DFT results

compound, space group, functional, result
Nb1 Ta2 Ti1, Fm-3m, r2SCAN, plasma frequency ωp 7.02 eV; √⟨v_F²⟩ 4.90 ×10⁵ m/s; product of resistivity and mean free path 5.22 ×10⁻¹⁶ Ω m²; charge-current spin polarization Pj 15 %
Cu2 La1, I41/amd, r2SCAN, plasma frequency ωp 3.93 eV; √⟨v_F²⟩ 4.38 ×10⁵ m/s; product of resistivity and mean free path 15.1 ×10⁻¹⁶ Ω m²; lowest free-carrier plasma energy 3.92 eV; maximum plasma energy ħω_p 3.94 eV; product of resistivity and electron mean free path along the most favourable axis 13.4 ×10⁻¹⁶ Ω m²
Al1 Pt2 Y1, Pnma, r2SCAN, plasma frequency ωp 3.47 eV; √⟨v_F²⟩ 4.08 ×10⁵ m/s; product of resistivity and mean free path 18.0 ×10⁻¹⁶ Ω m²; lowest free-carrier plasma energy 2.87 eV; maximum plasma energy ħω_p 4.16 eV; product of resistivity and electron mean free path along the most favourable axis 12.4 ×10⁻¹⁶ Ω m²
Zr8CN2, C2/m, r2SCAN, plasma frequency ωp 2.13 eV; √⟨v_F²⟩ 2.74 ×10⁵ m/s; product of resistivity and mean free path 32.0 ×10⁻¹⁶ Ω m²; lowest free-carrier plasma energy 2.05 eV; maximum plasma energy ħω_p 2.26 eV; product of resistivity and electron mean free path along the most favourable axis 28.9 ×10⁻¹⁶ Ω m²
Al1 Ni4 Si1, C2/m, r2SCAN, plasma frequency ωp 5.78 eV; √⟨v_F²⟩ 5.02 ×10⁵ m/s; product of resistivity and mean free path 7.70 ×10⁻¹⁶ Ω m²; lowest free-carrier plasma energy 5.49 eV; maximum plasma energy ħω_p 5.94 eV; product of resistivity and electron mean free path along the most favourable axis 6.91 ×10⁻¹⁶ Ω m²
Ca1 In1 Mg1 Y1, F-43m, r2SCAN, plasma frequency ωp 2.97 eV; √⟨v_F²⟩ 4.61 ×10⁵ m/s; product of resistivity and mean free path 27.0 ×10⁻¹⁶ Ω m²
Co1 Cr1 Mg14 O16, Pmmm, r²SCAN+U, plasma frequency ωp 1.21 eV; √⟨v_F²⟩ 3.30 ×10⁵ m/s; product of resistivity and mean free path 137 ×10⁻¹⁶ Ω m²; lowest free-carrier plasma energy 0.01 eV; maximum plasma energy ħω_p 2.09 eV; product of resistivity and electron mean free path along the most favourable axis 45.9 ×10⁻¹⁶ Ω m²
Ni1 Pt2 Sc4, R-3m, r2SCAN, plasma frequency ωp 3.47 eV; √⟨v_F²⟩ 4.05 ×10⁵ m/s; product of resistivity and mean free path 17.5 ×10⁻¹⁶ Ω m²; lowest free-carrier plasma energy 3.20 eV; maximum plasma energy ħω_p 3.59 eV; product of resistivity and electron mean free path along the most favourable axis 16.3 ×10⁻¹⁶ Ω m²
Mg5Rh4Ag, P4/mmm, r2SCAN, plasma frequency ωp 5.45 eV; √⟨v_F²⟩ 6.77 ×10⁵ m/s; product of resistivity and mean free path 11.7 ×10⁻¹⁶ Ω m²; lowest free-carrier plasma energy 4.88 eV; maximum plasma energy ħω_p 5.72 eV; product of resistivity and electron mean free path along the most favourable axis 10.2 ×10⁻¹⁶ Ω m²
Ba2 Ir1 Pt1 Sn4, Amm2, r2SCAN, plasma frequency ωp 4.02 eV; √⟨v_F²⟩ 6.46 ×10⁵ m/s; product of resistivity and mean free path 20.4 ×10⁻¹⁶ Ω m²; lowest free-carrier plasma energy 3.08 eV; maximum plasma energy ħω_p 4.46 eV; product of resistivity and electron mean free path along the most favourable axis 16.9 ×10⁻¹⁶ Ω m²
Ho1 Se2, P4/nmm, r2SCAN, plasma frequency ωp 5.51 eV; √⟨v_F²⟩ 14.1 ×10⁵ m/s; product of resistivity and mean free path 23.0 ×10⁻¹⁶ Ω m²; lowest free-carrier plasma energy 0.26 eV; maximum plasma energy ħω_p 6.75 eV; product of resistivity and electron mean free path along the most favourable axis 15.3 ×10⁻¹⁶ Ω m²
Fe4NiRh5, P4/mmm, r2SCAN, plasma frequency ωp 5.04 eV; √⟨v_F²⟩ 5.20 ×10⁵ m/s; product of resistivity and mean free path 14.2 ×10⁻¹⁶ Ω m²; lowest free-carrier plasma energy 4.68 eV; maximum plasma energy ħω_p 5.21 eV; product of resistivity and electron mean free path along the most favourable axis 11.8 ×10⁻¹⁶ Ω m²
S8 Zn1 Zr4, R-3m, r2SCAN, plasma frequency ωp 2.59 eV; √⟨v_F²⟩ 3.42 ×10⁵ m/s; product of resistivity and mean free path 26.9 ×10⁻¹⁶ Ω m²; lowest free-carrier plasma energy 1.97 eV; maximum plasma energy ħω_p 2.85 eV; product of resistivity and electron mean free path along the most favourable axis 22.7 ×10⁻¹⁶ Ω m²
Co2SnTa4Se12, C2/m, r²SCAN+rVV10, plasma frequency ωp 1.12 eV; √⟨v_F²⟩ 3.05 ×10⁵ m/s; product of resistivity and mean free path 143 ×10⁻¹⁶ Ω m²; lowest free-carrier plasma energy 0.26 eV; maximum plasma energy ħω_p 1.90 eV; product of resistivity and electron mean free path along the most favourable axis 52.3 ×10⁻¹⁶ Ω m²
P1 Sc1 Te1 Y1, R3m, r2SCAN, plasma frequency ωp 2.99 eV; √⟨v_F²⟩ 3.97 ×10⁵ m/s; product of resistivity and mean free path 22.6 ×10⁻¹⁶ Ω m²; lowest free-carrier plasma energy 1.41 eV; maximum plasma energy ħω_p 3.52 eV; product of resistivity and electron mean free path along the most favourable axis 16.8 ×10⁻¹⁶ Ω m²
Cu5 Rh1 Zr6, Cmmm, r2SCAN, plasma frequency ωp 3.31 eV; √⟨v_F²⟩ 3.13 ×10⁵ m/s; product of resistivity and mean free path 15.4 ×10⁻¹⁶ Ω m²; lowest free-carrier plasma energy 3.27 eV; maximum plasma energy ħω_p 3.33 eV; product of resistivity and electron mean free path along the most favourable axis 15.0 ×10⁻¹⁶ Ω m²
Pd2 Rh1 Te6, C2/m, r²SCAN+rVV10, plasma frequency ωp 3.09 eV; √⟨v_F²⟩ 4.70 ×10⁵ m/s; product of resistivity and mean free path 25.9 ×10⁻¹⁶ Ω m²; lowest free-carrier plasma energy 2.77 eV; maximum plasma energy ħω_p 3.31 eV; product of resistivity and electron mean free path along the most favourable axis 22.4 ×10⁻¹⁶ Ω m²
Mo3 W4, I4/mmm, r2SCAN, plasma frequency ωp 7.26 eV; √⟨v_F²⟩ 8.57 ×10⁵ m/s; product of resistivity and mean free path 8.70 ×10⁻¹⁶ Ω m²; lowest free-carrier plasma energy 7.19 eV; maximum plasma energy ħω_p 7.38 eV; product of resistivity and electron mean free path along the most favourable axis 8.25 ×10⁻¹⁶ Ω m²
Cu4 Y3 Zr1, P4/mmm, r2SCAN, plasma frequency ωp 3.97 eV; √⟨v_F²⟩ 4.89 ×10⁵ m/s; product of resistivity and mean free path 15.9 ×10⁻¹⁶ Ω m²; lowest free-carrier plasma energy 2.64 eV; maximum plasma energy ħω_p 4.49 eV; product of resistivity and electron mean free path along the most favourable axis 12.3 ×10⁻¹⁶ Ω m²
Ca7 Mn7 O21 Sr1 Ti1, P1, r²SCAN+U, plasma frequency ωp 1.40 eV; √⟨v_F²⟩ 3.28 ×10⁵ m/s; product of resistivity and mean free path 88.2 ×10⁻¹⁶ Ω m²; lowest free-carrier plasma energy 1.28 eV; maximum plasma energy ħω_p 1.59 eV; product of resistivity and electron mean free path along the most favourable axis 73.3 ×10⁻¹⁶ Ω m²
La1 Pd1 Si1 Zn2, Imm2, r2SCAN, plasma frequency ωp 4.77 eV; √⟨v_F²⟩ 6.13 ×10⁵ m/s; product of resistivity and mean free path 14.2 ×10⁻¹⁶ Ω m²; lowest free-carrier plasma energy 4.41 eV; maximum plasma energy ħω_p 5.39 eV; product of resistivity and electron mean free path along the most favourable axis 11.6 ×10⁻¹⁶ Ω m²
Ca3 Ir2 Si3, Pnma, r2SCAN, plasma frequency ωp 1.78 eV; √⟨v_F²⟩ 2.15 ×10⁵ m/s; product of resistivity and mean free path 36.4 ×10⁻¹⁶ Ω m²; lowest free-carrier plasma energy 1.41 eV; maximum plasma energy ħω_p 2.20 eV; product of resistivity and electron mean free path along the most favourable axis 27.0 ×10⁻¹⁶ Ω m²
Ge4 Nb3 Ni4, Immm, r2SCAN, plasma frequency ωp 2.71 eV; √⟨v_F²⟩ 2.16 ×10⁵ m/s; product of resistivity and mean free path 16.0 ×10⁻¹⁶ Ω m²; lowest free-carrier plasma energy 2.42 eV; maximum plasma energy ħω_p 3.04 eV; product of resistivity and electron mean free path along the most favourable axis 12.3 ×10⁻¹⁶ Ω m²
Cu1 La2 Te4, P21/m, r²SCAN+rVV10, plasma frequency ωp 3.10 eV; √⟨v_F²⟩ 10.3 ×10⁵ m/s; product of resistivity and mean free path 56.1 ×10⁻¹⁶ Ω m²; lowest free-carrier plasma energy 0.66 eV; maximum plasma energy ħω_p 5.27 eV; product of resistivity and electron mean free path along the most favourable axis 20.4 ×10⁻¹⁶ Ω m²